DFT results

PBEsol run on ZnCdO2 (P4/mmm) finished: unit cell volume = 46.42 Å³, number of formula units Z = 1
CHGNet 0.3.0 (machine-learned potential) run on Hf2Ti3CN4 (I4mm) finished: unit cell volume = 213.2 Å³, number of formula units Z = 2
PET-OMat-S (machine-learned potential) run on rock-salt lanthanum monosulfide finished: unit cell volume = 203.2 Å³, number of formula units Z = 4
MACE-MPA-0 (machine-learned potential) run on Pt4Ag2Se3S3 (P3m1) finished: unit cell volume = 243.0 Å³, number of atoms in the cell = 12
PBEsol run on Cd3S2Te (C2/m) finished: unit cell volume = 534.8 Å³, number of atoms in the cell = 24
PBEsol run on Mn2CuAu3 (Cmmm) finished: unit cell volume (12 atoms) = 181.1 Å³
r2SCAN+U run on strontium metavanadate (Pnma) finished: unit cell volume = 449.6 Å³, number of formula units Z = 4
PBE+U run on Ba2TiCrO6 (P3m1) finished: unit cell volume = 399.6 Å³, number of formula units Z = 3
PBEsol run on rubidium auride (Pm-3m) finished: unit cell volume (Z = 1) = 65.85 Å³
r2SCAN+rVV10 run on BaSrAu2Ga2Sn4 (Amm2) finished: unit cell volume = 506.9 Å³, number of formula units Z = 2
PET-OMAD-S (machine-learned potential) run on orthorhombic Ni4B3 finished: unit cell volume = 228.3 Å³, number of atoms in the cell = 28
r2SCAN+U run on LaCu4Fe3O12 (Im-3) finished: unit cell volume (40 atoms) = 393.6 Å³, volume per atom = 9.840 Å³